First-principles data

1. HfMgGeO$_5$ [Cmc2$_1$, No. 36]: TM cell volume V 383.8 Å³, number of atoms in the cell 32
2. akimotoite (MgSiO$_3$): SevenNet-0 (machine-learned potential) unit cell volume (hexagonal axes, 30 atoms) 272.3 Å³
3. BaCaAu2As2 [P-3m1]: DFT-r2SCAN unit-cell volume 148.6 Å³, number of formula units Z 1
4. CaF2 [Fm-3m]: DFT-PBEsol unit cell volume (12 atoms) 158.5 Å³
5. TaRuN [P4/nmm]: DFT-HSE06 cell volume V 70.79 Å³, number of atoms in the cell 6
6. Ta3CN2 [Amm2]: DFT-PBEsol conventional cell volume 275.7 Å³, number of atoms in the cell 24, volume per atom 11.49 Å³
7. HfSiC$_2$ [P3m1, No. 156]: DFT-PBE unit-cell volume 212.2 Å³, number of atoms in the cell 16, volume per atom 13.26 Å³
8. Sr$_6$IrC$_2$N$_7$ [P2$_1$2$_1$2, No. 18]: DFT-r2SCAN unit cell volume (32 atoms) 563.2 Å³
9. Ni$_9$Ru$_2$Cr [P4/mmm, No. 123]: DFT-PBEsol volume of the unit cell (Z = 1) 132.2 Å³, volume per atom 11.01 Å³
10. Cr$_2$FeScO$_6$ [R3, No. 146]: DFT-r2SCAN (remark: not the ground state) volume of the unit cell (hexagonal axes) 309.7 Å³, number of formula units Z 3
11. tetragonal TiSrO$_3$: DFT-HSE06 volume of the unit cell 236.0 Å³, number of atoms in the cell 20
12. CrTlSe$_2$ [P$\bar{3}$m1, No. 164]: DFT-r2SCAN unit-cell volume (4 atoms) 95.00 Å³, volume per atom 23.75 Å³
13. VW$_2$S$_5$Te [P3m1, No. 156]: rVV10 unit cell volume (9 atoms) 175.5 Å³
14. K$_2$GeSe$_3$ [P$\bar{1}$, No. 2]: r2SCAN+rVV10 unit cell volume (Z = 2) 368.6 Å³
15. Ga3Te2Se2 [C2/m]: DFT-HSE06 volume of the conventional unit cell 337.1 Å³, number of atoms in the cell 14
16. CuTlF$_6$ [Fm$\bar{3}$m, No. 225]: DFT-r2SCAN conventional cell volume 519.4 Å³, number of formula units Z 4